DFT results

* hexagonal NaB (space group #194): DFT (r2SCAN) unit cell volume 59.90 Å³, number of atoms in the cell 4, volume per atom 14.97 Å³
* orthorhombic LuGa3O6 (space group #61): DFT (r2SCAN) unit cell volume (80 atoms) 942.4 Å³
* orthorhombic Sc2TaNbO8 (space group #30): MACE-MPA-0 (machine-learned potential) unit cell volume 285.3 Å³, number of formula units Z 2
* Ag3ZnIn (space group P-1): DFT (r2SCAN) unit cell volume 177.1 Å³, number of formula units Z 2
* tetragonal ZrRuIr2 (space group #123): SCAN unit cell volume 60.03 Å³, number of formula units Z 1
* monoclinic Pb4MoWO10 (space group #8): DFT (r2SCAN) unit cell volume 553.3 Å³, number of atoms in the cell 32
* rhombohedral BAs (space group #166): DFT (r2SCAN) unit cell volume (hexagonal axes, 12 atoms) 166.5 Å³, volume per atom 13.88 Å³
* orthorhombic Sr2OsRuFe2Si4 (space group #21): DFT-PBEsol (remark: not the ground state) unit cell volume (20 atoms) 340.3 Å³
* wurtzite CdO (space group P63mc): hybrid DFT (HSE06) unit cell volume (Z = 2) 65.24 Å³
* orthorhombic TlCoTiO4 (space group #62): PBE+U unit cell volume (28 atoms) 380.5 Å³
* tetragonal TiNbRu2 (space group #123): MS2 unit cell volume 59.82 Å³, number of formula units Z 1
* Hf4TaRu5 (space group P4/mmm): DFT (r2SCAN) unit cell volume 166.0 Å³, number of formula units Z 1, volume per atom 16.60 Å³
* tetragonal Zr2MnIr2CoAl2 (space group #115): MACE-MPA-0 (machine-learned potential) unit cell volume (8 atoms) 123.5 Å³
* tetragonal Ru3Rh (space group #139): DFT (r2SCAN) unit cell volume (8 atoms) 108.6 Å³
* triclinic B4TeSe3S4 (space group #1): rVV10 unit cell volume 282.0 Å³, number of atoms in the cell 12
* cubic BeTe (space group #216): AFQMC unit cell volume 178.5 Å³, number of atoms in the cell 8